First-principles data

Calculations on Sr5Ta4O15 (space group P-3m1) with PBEsol yield a cell volume of 317.7 Å³, a number of atoms in the cell of 24 and a volume per atom of 13.24 Å³.
With r2SCAN+D3(BJ), we obtain for rhombohedral TiSrO3 (space group #148) a cell volume (hexagonal axes) of 392.2 Å³, a number of formula units Z of 6 and a volume per atom of 13.07 Å³.
With HSE06, we obtain for beta-Mn-type Al2Mo3C a cell volume of 316.6 Å³ and a number of formula units Z of 4.
Calculations on tetragonal Cu2TeBr (space group #99) with r²SCAN yield a cell volume (Z = 1) of 97.60 Å³ and a volume per atom of 24.40 Å³.